* AuLaNi₂ in Pmma: DFT-r2SCAN cell volume per atom 17.8 Å³/atom
* Ru₃Si₂ in P3̄m1: PET-OMAD-S (machine-learned potential) c44 63.24 GPa, VRH Poisson's ratio 0.358, longitudinal wave velocity of the polycrystalline aggregate 5.958 km/s, polycrystalline transverse sound velocity 2.800 km/s, Debye temperature derived from elastic moduli 392.1 K
* AuCLa₂Mn in P4/mmm: DFT-r2SCAN average QTAIM charge of La 1.52 e, average QTAIM charge of Mn 0.39 e, average QTAIM charge of Au -1.57 e, average QTAIM charge of C -1.87 e
* C₁₀H₁₈Cl₄N₄O₂W in C2/c: r2SCAN+rVV10 number of electrons in occupied 2p states per N atom 3.4, centre of gravity of the occupied N 2p states with respect to the top of the valence band -6.69 eV, number of electrons in occupied 1s states per H atom 0.6, centre of gravity of the occupied H 1s states with respect to the top of the valence band -6.81 eV, number of electrons in occupied 5d states per W atom 4.0, centre of gravity of the occupied W 5d states with respect to the top of the valence band -3.43 eV
* Hf₂N₂Se in P6₃/mmc, F replacing Se, growth conditions giving the lowest defect formation energy: r2SCAN with HSE06 band edges formation energy for E_F in the middle of the band gap 0.33 eV
* Cu5Au4Al in P-1: DFT-r2SCAN elastic modulus c11 216 GPa, elastic modulus c12 115 GPa, elastic modulus c13 128 GPa, elastic modulus c22 217 GPa, elastic modulus c23 129 GPa, elastic modulus c33 212 GPa
* TiIr2 in C2/m, (11-2) surface: DFT-r2SCAN E_surf 2.52 J/m2
* HfMgN₂ in R3̄m: GAM formation energy per atom -0.81 eV/atom
* Ir₂Mg₄Sr in P4₂/mnm: DFT-r2SCAN reflectance at 450 nm 55 %, reflectance at 550 nm 57 %, reflectance at 633 nm 56 %, reflectance at 650 nm 57 %
* AuBiS₂ in P2₁/m: the study of doping limits (r2SCAN+rVV10, against HSE06's band edges) n-type pinning energy below the CBM 0.43 eV, p-type pinning energy relative to the VBM 0.45 eV, max(n-type doping limit below CBM, p-type doping limit above VBM) 0.45 eV
* Tl3SnBr6 in R-3: r2SCAN+rVV10 cell volume per atom 35.4 Å³/atom
* Ag₂CuSn in P4/mmm: DFT-PBEsol B_0 109 GPa
* Al₂B₂F₂O₆Sn in I4₁/amd, Mg replacing Al: r2SCAN with HSE06 band edges (remark: further charges may be stable) unpaired-spin count for q = 0 1, unpaired-spin count for q = -1 0.00
* AuKN₄O₁₂ in P2₁/c: DFT-r2SCAN number of electrons in occupied 2p states per O atom 4.4, centre of gravity of the occupied O 2p states with respect to the top of the valence band -3.19 eV
* Cl₆CsGaPb in P312: HSE06+BSE E_b (lowest direct exciton) 1.367 eV, lowest bright exciton energy 3.365 eV, BSE refractive index at 589 nm 1.935
* YSc3Se6 in P21/m, Zr on Y's site: r2SCAN with HSE06 band edges unpaired-spin count for q = +1 0.00, unpaired-spin count for q = 0 1
* P63/mmc Ta3AlC2(0001) on Pmmn Ag3Sn(100): r2SCAN+rVV10 work of separation W_sep 3.59 J/m2, shortest distance across the interface 2.96 Å, contact potential difference Φ(film) − Φ(substrate) 0.458 eV
* Li₃NbS₂Se₂ in Cmm2, under biaxial strain of +1.6% in the (100) plane, other dimensions fixed: DFT-r2SCAN (remark: doubtful) hole conductivity effective mass (directional harmonic mean) 1.944 m_0
* CsF₇Hg₂Na₂ in I4/mmm: DFT-r2SCAN energy above the convex hull 22 meV atom⁻¹, cohesive energy per atom 3.11 eV/atom, ρ_calc 5.92 g/cc, formation energy E_f calculated with spin–orbit coupling (SOC) -2.273 eV/atom
* Zn2Si2BiAs3 in C2: phonons at Γ and the response to a field (r2SCAN) static relative permittivity supplied to AMSET 15.3, effective POP energy 27 meV
* LiAgNpBr6 in P-31c: r2SCAN+U magnetization M 0.33 μB/atom
* ordered Hg₀.₅Cd₀.₅Te in P4̄m2, (112) slab, HgCdTe₂-terminated, with HgCdTe₂ beneath: r2SCAN+rVV10 computed surface gap 0.30 eV
* F₁₈Mn₇ in P1̄: r2SCAN+U m_e* 5.20 m_0
* Be₂F₅Rb in C2: DFT-r2SCAN (remark: without LO-TO splitting) highest Γ-point phonon frequency 969 cm^-1